DFT results

Within PBEsol, PdAuAgSn2 (space group P3m1) is found to have a unit cell volume (Z = 1) of 100.6 Å³. Within MACE-MPA-0 (machine-learned potential), TiP₂S₆ (space group Fdd2) is found to have a unit cell volume of 1920 Å³ and a number of atoms in the cell of 72. ordered CdSe₀.₅S₀.₅ (space group P4̄m2) was studied in revPBE+D3(BJ), where its unit cell volume (4 atoms) equals 106.5 Å³. GaAlP₂ (space group P4̄m2) was studied in LDA, where its unit cell volume equals 80.35 Å³ and its number of formula units Z equals 1. Within r²SCAN, HfGeSi₂O₈ (space group P1) is found to have a unit cell volume of 238.3 Å³ and a number of atoms in the cell of 24. Al₂C (space group P3̄m1) was studied in r²SCAN, where its unit cell volume equals 36.73 Å³ and its number of atoms in the cell equals 3. Within optB86b-vdW, Na₂PbCl₆ (sodium hexachloroplumbate(IV)) (space group P3̄m1) (remark: doubtful: it relaxed to a cell whose proportions differ from the given one's by over 8%) is found to have a unit cell volume of 251.3 Å³ and a number of atoms in the cell of 9. Ag₂W₂O₇ (silver pyrotungstate) (space group P1̄) was studied in HSE06, where its unit cell volume (22 atoms) equals 327.6 Å³. Within PBEsol, vacancy-ordered double perovskite dipotassium hexabromoplatinate is found to have a unit cell volume of 1072 Å³ and a number of formula units Z of 4. Within r²SCAN, LaNi₃Pt₂ (space group P6/mmm) is found to have a unit cell volume (6 atoms) of 97.20 Å³. ordered Cd₀.₂₅Hg₀.₇₅S (space group R3m) was studied in PBEsol, where its unit cell volume (hexagonal axes) equals 608.3 Å³, its number of atoms in the cell equals 24 and its volume per atom equals 25.35 Å³. Within PBEsol, Mg₂YCAs (space group P4mm) (remark: doubtful: it relaxed to a cell whose proportions differ from the given one's by over 8%) is found to have a unit cell volume of 89.84 Å³ and a number of formula units Z of 1. L12 Ni3Fe (space group Pm-3m) was studied in PBEsol, where its unit cell volume equals 42.42 Å³ and its number of atoms in the cell equals 4. K2SrTa2O7 (space group I4/mmm) was studied in r²SCAN, where its unit cell volume equals 344.6 Å³ and its number of formula units Z equals 2. Within r2SCAN+SOC, CsRbLi₂Zn₂S₄ (space group C2) is found to have a unit cell volume (20 atoms) of 458.7 Å³. Within PBEsol, weberite-type Na₂Te₂O₇ is found to have a unit cell volume of 555.8 Å³ and a number of formula units Z of 4.